{"compound": "monoclinic ordered Zn0.25Cd0.25Hg0.5Se0.25S0.5Te0.25", "space_group": "Pm", "method": "r²SCAN+rVV10", "remark": "doubtful: it includes the strain energy of another functional's geometry", "mixing enthalpy with respect to Pm Cd2Hg2SeS2Te and Pm Zn2Hg2SeS2Te [meV per atom]": 1.966}